Computed values

When Zr₃Nd₂O₈Br₂ (Pbcn) is calculated with r²SCAN+rVV10 (remark: 4f moments left out), the magnetic moment is 0.00 μB per formula unit.
When Cu₃Na₂O₆ (C2/m) is calculated with DFT-r2SCAN (remark: the magnetic order is undecided), the magnetic moment is 1.00 μB per formula unit.